Computed values

Formula; Symmetry; System; Theory; Remark; Result
AgHfPt2; P4/mmm, #123; -; DFT (r2SCAN); -; "interband ε2 (0.5 eV) 3.7; interband ε2 (0.75 eV) 5.8; interband ε2 (1 eV) 10; interband ε2 (1.25 eV) 11; interband ε2 (1.5 eV) 15; interband ε2 (2 eV) 18"
AlAuNi2 (1 0 2); P4/mmm, #123; no spin; DFT (r2SCAN); -; surface energy 1.65 J/m2
F2H4NiO2; C2/m, #12; -; r²SCAN+rVV10; -; energy of formation -1.50 eV/atom
In7Se10; R32, #155; -; r²SCAN+rVV10; -; "bulk over shear modulus 1.63; longitudinal sound speed 2.74 km/s; transverse sound speed 1.59 km/s; mean sound speed 1.77 km/s; Debye temperature 170 K; minimum lattice thermal conductivity 0.35 W/(m K)"
CrB-type CoY (0 1 0); -; -; DFT (r2SCAN); -; adsorption energy of whole H2O in r2SCAN -0.82 eV
GaNiSn; F-43m, #216; -; DFT (r2SCAN); -; "wavelength (dip in reflectance) 670 nm; reflectance (dip in reflectance) 40 %"
Gd3AlC; Pm-3m; -1.2% biaxial strain in the (001) plane; DFT (r2SCAN); without LO-TO splitting; top optical phonon 288 cm-1
GePdTi; P63mc, #186; -; WC; -; density of states within about 0.2 eV of the Fermi level 0.388 states/eV per atom
C10H15LiO2S; P-1; -; r²SCAN+rVV10; -; "energy above hull 227 meV/atom; cohesive energy 4.42 eV/atom; density 1.31 g/cm³"
Co8Pt3 (0 1 0); C2/m, #12; terminated by Co8Pt3 over Co8Pt3; DFT (r2SCAN); -; surface energy 2.26 J/m2
Au2CuIn2MgY3; Amm2, #38; -; DFT (r2SCAN); -; "shear modulus 33.3 GPa; Young's modulus 88.2 GPa; Poisson ratio 0.33; density 8.17 g/cm³; hydrostatic bulk modulus 84.0 GPa; universal anisotropy index 3.3"
RuNbO5; P21/c; -; r²SCAN+rVV10; -; energy of formation -1.95 eV/atom